Computed values

compound; symmetry; method; result
LiBSe2; No. 122; MS-PBEl; "absorption edge at α = 10 μm⁻¹ 4.253 eV; reflectance at 589 nm 19.41 %; n at 589 nm 2.575; extinction coefficient at 589 nm 0.000; n at 193 nm 2.668; extinction coefficient at 193 nm 2.427"
C6H5Ag2ClO5S; No. 14; r²SCAN+rVV10; m_e* 6.80 mₑ